Simulation summary

r²SCAN+rVV10 run on rhombohedral chromium hafnium selenide (CrHf3Se8) [#166] finished: monolayer total magnetic moment = 2.78 μB per formula unit, single-layer thickness (outermost atoms, center to center) = 3.23 Å, monolayer strain on release from the crystal = -0.5 %, d_interlayer (bulk) = 6.29 Å, minimum interatomic separation between neighbouring layers = 3.77 Å
HSE run on Cd3Hg3Se2Te4 [P1], Bi substituting for Te (4-fold site), 1 in 8 (remark: doubtful: it includes the strain energy of another functional's geometry) finished: ΔE_sub = 1.54 eV
r²SCAN run on monoclinic barium peroxide (BaO2) [#15] finished: high-frequency dielectric constant ε∞ = 3.52, ε_ion = 12.2, index of refraction = 1.88, refractive index anisotropy (Δn) = 0.048, optical reflectivity at photon energies below Eg = 0.093, optical polarizability = 5.42 Å³ per formula unit; vs measured: BaO2 (I4/mmm): refractive index 1.85 (at 589 nm, greatest principal value)
r²SCAN run on tetragonal TaNbSi2Sb2 [#99] finished: DOS at EF with SOC = 0.16 per eV per atom
r²SCAN run on BaAu4 [I4/mmm] finished: plasma energy = 3.98 eV, square root of the mean-square Fermi velocity = 9.25 ×10⁵ m/s, resistivity–mean free path product (ρλ) = 29.3 ×10⁻¹⁶ Ω m², min. plasma freq. = 2.44 eV, largest principal value of ωp = 4.56 eV, resistivity scaling figure of merit ρλ for the best axis = 22.4 ×10⁻¹⁶ Ω m²
r²SCAN+SOC run on cubic magnesium sulfide (MgS2) [#205], p-type carriers finished: maximum power factor per unit relaxation time (PF/τ) at 300 K = 22 ×10¹⁰ W/(m K² s), maximum power factor per unit relaxation time (PF/τ) at 600 K = 48 ×10¹⁰ W/(m K² s), maximum power factor per unit relaxation time (PF/τ) at 900 K = 70 ×10¹⁰ W/(m K² s)
HSE06+SOC run on triclinic yttrium palladium bromide (Y6PdBr10) [#2], n-type carriers finished: thermopower at 900 K for a doping level of 1e+18 cm⁻³ = -338 uV/K, thermopower at 900 K for a doping level of 1e+19 cm⁻³ = -446 uV/K, thermopower at 900 K for a doping level of 1e+20 cm⁻³ = -284 uV/K, thermopower at 900 K for a doping level of 1e+21 cm⁻³ = -103 uV/K
SevenNet-l3i5 (machine-learned potential) run on tetragonal intermetallic LaSmMn2Ga2 [#99], periodic 1/1 multilayer finished: formation energy = -0.23 eV/atom